Computed values

MgSiP₂ (magnesium silicon phosphide) (space group P3m1, #156) | r2SCAN | unit cell volume 85.01 Å³ | number of atoms in the cell 4
copper cadmium titanium sulfide (Cu₂CdTiS₄) (space group I-42m, #121) | AM05 | cell volume 317.8 Å³ | number of atoms in the cell 16 | volume per atom 19.86 Å³
tetragonal RuNb | PBEsol | unit-cell volume (Z = 1) 30.95 Å³ | volume per atom 15.48 Å³
lithium nitride (LiN) (space group P6/m, #175) | r2SCAN | unit cell volume 124.2 Å³ | number of formula units Z 6
AlBP₂ (space group R3m, #160) | PBEsol | volume of the unit cell (hexagonal axes) 190.0 Å³ | number of atoms in the cell 12
Hf-Mn-Pd compound Hf₃Mn₂Pd (space group P4/mmm, #123) | r2SCAN | volume of the unit cell (Z = 1) 98.05 Å³
Nb-Mo compound NbMo (space group Cmmm, #65) | SCAN | cell volume 66.90 Å³ | number of formula units Z 2
Zr-Co compound ZrCo₅ (space group P6/mmm, #191) | PBE | cell volume V (6 atoms) 77.76 Å³ | volume per atom 12.96 Å³
Mg-Zr-Cu compound MgZr₂Cu (space group P4mm, #99) | r2SCAN | cell volume V (4 atoms) 79.72 Å³ | volume per atom 19.93 Å³
V-W-Ni compound VWNi₆ (space group Pmm2, #25) | r2SCAN | unit-cell volume 89.92 Å³ | number of formula units Z 1 | volume per atom 11.24 Å³
Sm-Pd-Cu compound SmPdCu₄ (space group R3m, #160) | r2SCAN | cell volume (hexagonal axes, Z = 3) 274.3 Å³
Cs₃As₂Cl₉ (space group P-3m1, #164) | r2SCAN+rVV10 | unit cell volume 412.7 Å³ | number of atoms in the cell 14
Ta-Mo-Fe compound Ta₆Mo₃Fe (space group P2₁/m, #11) | r2SCAN | unit cell volume (Z = 2) 329.8 Å³ | volume per atom 16.49 Å³
SiSe (silicon monoselenide) (space group P2₁/c, #14) | r2SCAN | conventional cell volume (Z = 4) 205.3 Å³
Mn-Ir-Pt compound MnIrPt (space group I4mm, #107) | r2SCAN | unit cell volume (6 atoms) 85.44 Å³ | volume per atom 14.24 Å³
lead beryllium sulfide (PbBeS₂) (space group P-6m2, #187) | rev-vdW-DF2 | unit cell volume 191.9 Å³ | number of atoms in the cell 8 | volume per atom 23.98 Å³